[r2SCAN+rVV10] amorphous Ti54Bi46 oxide (remark: a learned potential made the glass): density d = 6.44 g/cc
[LDA] Re4S2Se5Te [P3m1]: ΔEf = -0.1 eV per atom
[r2SCAN] Ba4CdRe2O12 [R3m]: ab-plane hole mass = 6.4 mₑ, hole effective mass along [001] = 16 mₑ
[HSE06] orthorhombic GeS2 [Fdd2, #43], fluorine replacing sulfur, site 16b at 0.09 0.27 0.41: ε(0/+) − Ev = 1.88 eV, Ec − ε(0/+) = 1.64 eV, ε(-/0) − Ev = 2.29 eV, Ec − ε(-/0) = 1.24 eV
[r2SCAN] Ga1 Ru1 Sr2 [R3m, #160], +1.5% biaxial strain in the (0001) plane (remark: without LO-TO splitting): highest-frequency Γ mode without LO–TO splitting = 226 1/cm
[PET-OMat-S (machine-learned potential)] TiNb3Mo4 [Pmmm]: incompressibility = 197 GPa
[PET-OMAD-S (machine-learned potential)] Mg2Cd3ZnSe6 [C222] (remark: without LO-TO splitting): highest-frequency Γ mode without LO–TO splitting = 290 1/cm
[r2SCAN+rVV10] Rb2LiPbCl5 [Cmc21]: closest Li–Cl contact distance = 2.28 Å, closest Pb–Cl contact distance = 2.74 Å, closest Rb–Cl contact distance = 3.19 Å
[r2SCAN+U] Br2 Cl4 Np1 Rb2 [I4/mmm, #139]: closest Np–Cl contact distance = 2.60 Å, closest Np–Br contact distance = 2.78 Å, closest Rb–Br contact distance = 3.74 Å
[r2SCAN+rVV10] Br6 La1 Sr1 Tl1 [P-31c, #163]: Vzz at the La nucleus = 1.64 ×10²¹ V/m², asymmetry parameter η of the La EFG tensor = 0.00, unsigned quadrupole coupling constant (QCC) of La = 8.17 MHz, highest NQR transition frequency for La = 1.75 MHz, Vzz at the Br nucleus = -6.98 ×10²¹ V/m², asymmetry parameter η of the Br EFG tensor = 0.57
[r2SCAN] Tl3Rh3NpS8 [R-3m]: Vzz at the Tl nucleus = -8.98 ×10²¹ V/m², asymmetry parameter η of the Tl EFG tensor = 0.41, Vzz at the Rh nucleus = -2.89 ×10²¹ V/m², asymmetry parameter η of the Rh EFG tensor = 0.45
[r2SCAN] Ga1 Ge1 Hf1 [Cmcm, #63]: occupation n_5d per Hf atom = 3.2, EF-referenced center of mass of the occupied Hf 5d partial DOS = -2.61 eV, occupation n_4s per Ga atom = 1.0, EF-referenced center of mass of the occupied Ga 4s partial DOS = -6.25 eV, occupation n_4p per Ga atom = 2.1, EF-referenced center of mass of the occupied Ga 4p partial DOS = -3.37 eV
[PBEsol] In1 Li1 S2 [R-3m, #166]: ε(0) = 23
[r2SCAN] C3 La2 W1 [Cmce, #64]: average volume per atom = 18 Å³ per atom
[DD-RSH-CAM with spin-orbit coupling] ordered Mg0.25Hg0.5Cd0.25S [I-42m, #121]: calculated band gap Eg = 2.2 eV
[r2SCAN] LaMgIr2Ga2 [P-3m1]: volume-specific absorption cross-section σ_abs/V of a small sphere in H₂O (400–700 nm) = 17 μm²/μm³, volume-specific absorption cross-section σ_abs/V of a small sphere in H₂O (700–1350 nm) = 5.4 μm²/μm³
[PBEsol] ordered RbCaP0.5As0.5 [P4mm, #99]: me* = 0.24 mₑ
[r2SCAN+U] Co1 O6 P2 [C2/c, #15]: energy above the convex hull = 0.0 meV per atom, ρ_calc = 3.50 g/cc
[r2SCAN+rVV10 shifted to the HSE06 gap] In3SbS6 [P21/m]: RI at 589 nm (almost normal to the bc plane) = 3.17, n (λ = 589 nm, E at 6° to c) = 3.31, refractive index at 589 nm for light polarized along b = 3.48
[r2SCAN] Lu3 Pd4 [R-3, #148]: average volume per atom = 19 Å³ per atom
[r2SCAN+rVV10] Cl7 Cu10 O16 Pb2 Se4 [Cm, #8]: me* = 5.30 mₑ
[r2SCAN] Pd7 Pt4 Ta1 [P-1, #2]: ⟨V_Bader⟩(Ta) = 12.1 Å3, ⟨V_Bader⟩(Pd) = 14.7 Å3, ⟨V_Bader⟩(Pt) = 16.7 Å3
[r2SCAN+U] Mo1 O8 Sc1 Sr4 [P2/m, #10]: Néel temperature = 6.8 K, mean-field ordering temperature = 9.2 K, Curie–Weiss temperature = 1.8 K, magnon bandwidth W = 6.7 meV, fastest spin-wave speed = 2.0 km s⁻¹, min. magnon speed = 1.2 km s⁻¹
[r2SCAN+U+rVV10] Br8 Fe3 [C2/m, #12]: closest Fe–Br contact distance = 2.29 Å
[r2SCAN] K1 La1 P2 S6 [P21/c, #14], at 600 K: median heat-carrier speed in the most thermally conductive direction = 2.0 km s⁻¹, median heat-carrier lifetime in the most thermally conductive direction = 3.8 ps
[r2SCAN] monoclinic Cu2GeS3 [Cc]: elastic tensor component C46 = -12.2 GPa
[r2SCAN+rVV10] Cs1 H6 Ni1 Rb1 [P3m1, #156]: average QTAIM charge of Cs = 0.80 e, average QTAIM charge of Rb = 0.82 e, average QTAIM charge of Ni = 0.42 e, average QTAIM charge of H = -0.34 e
[LDA] As4 Au11 Ge1 Ni1 P8 Tl5 [Pm, #6]: ΔEf = -0.1 eV per atom
[r2SCAN] Zr10Ir3Pt3 [P-62m]: average QTAIM charge of Zr = 1.40 e, average QTAIM charge of Ir = -2.39 e, average QTAIM charge of Pt = -2.28 e
[r2SCAN] Lu3MgZrN5 [Cm]: shear modulus of elasticity = 140 GPa, Young's modulus of elasticity = 335 GPa
[r2SCAN] URu2Si2 [I4/mmm]: worst-axis ρ0λ = 20.7 ×10⁻¹⁶ Ω m², transport spin polarization = -40 %
[r2SCAN] ZrO2 with a Bi3Zr overlayer (remark: a learned potential made the glass; this method failed a lab check: effective work function on HfO₂): gate electrode EWF = 3.900 eV